Calculated properties

* ordered Cd0.5Zn0.5O [Pna2_1]: DFT (r2SCAN) elastic constant (C44) 27.7 GPa, elastic constant (C55) 25.0 GPa, elastic constant (C66) 27.5 GPa
* NH4ZnBP2O8 [P-1]: DFT (r2SCAN) elastic constant (C11) 89.7 GPa, elastic constant (C12) 24.3 GPa, elastic constant (C13) 29.6 GPa, elastic constant (C22) 70.9 GPa, elastic constant (C23) 43.2 GPa, elastic constant (C33) 67.1 GPa
* Li2PbMg3O6 [C2/m]: DFT (r2SCAN) elastic constant (C46) -16.6 GPa
* Y2MnPt3Ge4 [P-4m2]: DFT (r2SCAN) elastic constant (C11) 172 GPa, elastic constant (C12) 87.6 GPa, elastic constant (C13) 120 GPa, elastic constant (C33) 187 GPa, elastic constant (C44) 51.0 GPa, elastic constant (C66) 55.4 GPa